Simulation summary

Within r2SCAN+rVV10 with HSE06 band edges, the Zn vacancy in monoclinic Mg2ZnTe3 [No. 9] (in the growth that favours it most) is found to have a formation energy with Fermi level at valence band top (charge +3) of 1.81 eV, a formation energy with Fermi level at valence band top (charge -1) of 2.66 eV and a formation energy with Fermi level at valence band top (charge -2) of 3.97 eV.
Within r2SCAN with HSE06 band edges, the In vacancy in trigonal Bi2In4S9 [No. 165] (site 4d at 1/3 2/3 0.32, in the growth that favours it most) is found to have a formation energy with Fermi level at valence band top (charge +3) of -0.11 eV, a formation energy with Fermi level at valence band top (charge +1) of 0.73 eV, a formation energy with Fermi level at valence band top (charge -1) of 2.13 eV and a formation energy with Fermi level at valence band top (charge -3) of 3.83 eV.
Antisite Mg on the Sr sublattice in double perovskite strontium magnesium molybdenum oxide [No. 87] (in the growth that favours it most) was studied in r2SCAN with HSE06 band edges, where its formation energy with Fermi level at valence band top (charge 0) equals 2.18 eV.
Within r2SCAN with HSE06 band edges, C at the N position in orthorhombic InGaN2 [No. 26] (site 2a at 0 0.18 0.6, in equilibrium with the phases into which the crystal would decompose) (remark: further charges may be stable) is found to have a formation energy with Fermi level at valence band top (charge 0) of 3.43 eV and a formation energy with Fermi level at valence band top (charge -1) of 4.04 eV.